Calculated properties

[r²SCAN+rVV10] CsNa2Pb2Br7 [I4/mmm]: ab-plane hole mass = 0.21 m₀
[r²SCAN with HSE06 band edges] AgMo/ZrO2 (remark: a learned potential made the glass; doubtful): hole Schottky barrier = 3.912 eV
[r2SCAN] AgGa4Al7 [P-3m1]: elastic tensor component C11 = 116 GPa, elastic tensor component C12 = 61.7 GPa, elastic tensor component C13 = 68.5 GPa, elastic tensor component C33 = 110 GPa, elastic tensor component C44 = 16.3 GPa, elastic tensor component C14 = 1.3 GPa
[r2SCAN] Li12Mg3Si4 [I-43d] (remark: metallic, and in good metals electrons carry most of the heat): K/μ = 1.03, compressional wave velocity = 7.77 km s⁻¹, transverse acoustic velocity = 5.05 km s⁻¹, v_m = 5.54 km s⁻¹, characteristic Debye temperature Θ = 654 K, minimum lattice thermal conductivity κ_min = 1.6 W/m-K
[PET-OMAD-S (machine-learned potential)] Nb2Mo4IrGa [Pm]: Hill-averaged shear modulus G_H = 99.11 GPa, Young's modulus (Voigt–Reuss–Hill average) = 259.3 GPa, ν_VRH = 0.308, longitudinal acoustic velocity (polycrystalline average) = 5.667 km s⁻¹, speed of sound (shear waves, polycrystal) = 2.985 km s⁻¹, Debye characteristic temperature from elastic data = 398.4 K
[r2SCAN] SrBeUN3 [P21/m]: maximum spin moment within an atomic sphere = 0.90 μB
[r2SCAN] YCu2Al4 [Pnma]: optical dielectric constant (real part, 633 nm) = 7.1, Im(ε) at 633 nm = 27
[r2SCAN] ScHf3As4 [I4/mmm]: ε_2 at 3 eV excluding the intraband (Drude) term = 9.6, ε_2 at 5 eV excluding the intraband (Drude) term = 11
[HSE06+SOC] Al2Ge2O7 [C2/c], electrons: maximum S²σ/τ at 300 K = 2.6 ×10¹⁰ W/(m K² s), maximum S²σ/τ at 600 K = 7.3 ×10¹⁰ W/(m K² s), maximum S²σ/τ at 900 K = 13 ×10¹⁰ W/(m K² s)
[r²SCAN+rVV10] C12H16F6N2O4V2 [P-1]: d_NN(V–F) = 1.91 Å
[r2SCAN] La4Cu3Si [Pmm2]: ρλ product along the least favorable axis = 167 ×10⁻¹⁶ Ω m²
[r2SCAN] Sc4Ru2PdSn [R-3m], Mössbauer signal from 99Ru nuclei: Ru isomer shift δ (vs. Ru metal) = -0.08 mm/s, Ru Mössbauer quadrupole coupling constant e²qQ = -0.05 mm/s, V_zz at the Ru nucleus = -0.62 ×10²¹ V/m², (V_xx − V_yy)/V_zz at the Ru site = 0.00
[r2SCAN] LaY4Al2 [R-3m] (remark: metallic, and in good metals electrons carry most of the heat): K/μ = 1.76, compressional wave velocity = 4.33 km s⁻¹, transverse acoustic velocity = 2.46 km s⁻¹, v_m = 2.74 km s⁻¹, characteristic Debye temperature Θ = 267 K, minimum lattice thermal conductivity κ_min = 0.55 W/m-K
[MACE-MPA-0+D3(BJ) (machine-learned potential)] SrCaSb [I4/mmm]: lowest ω_opt(Γ) (< 0 if imaginary) = 61.09 cm^-1
[HSE06+BSE] ilmenite-type LiNbO3 [R-3], +2% biaxial strain in the (11-20) plane, other dimensions held: binding energy E_bind of the lowest momentum-direct exciton = 1.030 eV, optical gap (lowest bright exciton) = 4.548 eV, 589 nm refractive index with excitonic contributions included = 2.181 [measured: unstrained LiNbO3 (R3c): refractive index 2.3 (at 515 nm)]
[r²SCAN+rVV10] C9H12N2O5 [P21]: E above hull = 161 meV atom⁻¹, crystal binding energy relative to isolated atoms = 4.80 eV/atom, crystallographic density D_x = 1.72 g/cm^3
[r2SCAN] alpha-Pt2Si, Re incorporated on the Pt sublattice, on 1 of 16 sublattice sites: lattice constant a = 4.024 Å, c-axis lattice parameter = 5.691 Å, avg. dopant–NN distance (10 neighbors) = 2.688 Å, relative change in mean atomic volume = -0.547 %
[r2SCAN] Mn3FeNi12 [P4/mmm]: Mn 3d projected DOS at the Fermi level (states/eV per Mn atom) = 0.14, Fe 3d projected DOS at the Fermi level (states/eV per Fe atom) = 0.13, Ni 3d projected DOS at the Fermi level (states/eV per Ni atom) = 0.38
[r2SCAN] PbTi2O5 [C2]: atomic volume = 12 Å³/atom
[r²SCAN+rVV10 with HSE06 band edges] Ag2Al2Te3S [C2], F incorporated on the S sublattice: zero-phonon line (ZPL) for hole capture at q = 0 = 1.51 eV, Franck-Condon shift d_FC for capture of a hole by a center of charge 0 = 0.95 eV, E_em (radiative h⁺ capture, initial charge 0) = 0.56 eV, full width at half maximum of the emission band at 300 K for hole capture at charge 0 = 0.53 eV
[r2SCAN] largely disordered BeTa/ZrO2 (remark: a learned potential made the glass): work function of the separated electrode = 4.012 eV, ideal work of separation with unrelaxed surfaces = 3.984 J/m2
[r²SCAN shifted to the HSE06 gap] LiRh(SO4)2 [C2/m]: energy at which direct absorption first reaches 1 per micrometre = 3.78 eV, computed optical absorption onset relative to E_g = 0.41 eV, energy at which direct absorption first reaches 10 per micrometre = 4.96 eV, α_dir(589 nm) = 0.00 per μm, ideal PCE at 0.5 μm absorber thickness (direct transitions only) = 0.5 %
[PBEsol] MgIr2Ga [P4/mmm], +1.5% (100) biaxial strain (remark: without LO-TO splitting): highest optical phonon frequency at Γ = 359 cm^-1
[HSE06] MoTi2S4Se2 [P-3m1], using the MoSn2S4Se2 cell parameters: computed band gap E_g = 0.0 eV